Computed values

Task: estimate the PBEsol on HSE06 bands with spin–orbit coupling result for B2NP (P3m1).
Answer: hole drift mobility μp (∥ c, T = 300 K) 292.9 cm²/(V s)

Task: estimate the PBEsol on HSE06 bands with spin–orbit coupling result for wurtzite BeSe.
Answer: hole drift mobility μp (∥ c, T = 300 K) 196.8 cm²/(V s)